{"formula": "orthorhombic Ca3Ir2Ga3", "sg": "Pnma", "xc": "r²SCAN", "plasma frequency [eV]": 1.84, "Fermi velocity v_F (rms) [×10⁵ m/s]": 2.48, "ρλ [×10⁻¹⁶ Ω m²]": 39.1, "minimum plasma frequency [eV]": 1.21, "max. plasma freq. [eV]": 2.12, "figure of merit ρλ along the optimal transport axis [×10⁻¹⁶ Ω m²]": 30.2}
{"formula": "hexagonal Zr5Sn3 (10-10)", "sg": "P63/mcm", "case": "top layer Sn, then Zr", "xc": "r²SCAN", "surface relaxation Δz of the outer Sn atoms (relative to the slab center, outward positive) [Å]": 0.06}
{"formula": "orthorhombic Ta2Pt3Se8", "sg": "Pbam", "case": "Ta antisite on the Pt site (Ta_{Pt}), Wyck. 2a, frac. coords. 0 0 0, most defect-favoring growth limit", "xc": "r2SCAN with HSE06 band edges", "E_form (E_F at midgap) [eV]": 1.20}
{"formula": "tetragonal NaAgC2", "sg": "P4/mmm", "case": "neutral Ag interstitial (Ag_{i}), supercell size: 32 atoms, reference: pure elements", "xc": "r²SCAN", "E_form [eV]": 1.24}
{"formula": "amorphous Ge40As13Se23S24", "xc": "r2SCAN+rVV10", "remark": "a learned potential made the glass", "gravimetric density [g cm⁻³]": 4.133, "Young's modulus [GPa]": 27.696, "mean coordination": 2.896, "bond length averaged over all bonds [Å]": 2.387, "energy of formation from the elements [eV atom⁻¹]": -0.130}
{"formula": "zircon-type TbVO4", "xc": "r²SCAN", "Tb RMS displacement per axis at 0 K [Å]": 0.031, "V RMS displacement per axis at 0 K [Å]": 0.036, "O RMS displacement per axis at 0 K [Å]": 0.060}
{"formula": "monoclinic Ca2Mn2VO8", "sg": "C2", "xc": "HSE06", "enthalpy of formation [eV atom⁻¹]": -2.45}
{"formula": "rhombohedral AlSnSe", "sg": "R-3m", "xc": "HSE06 + spin-orbit coupling", "thermopower S (undoped, T = 900 K) [μV K⁻¹]": -31}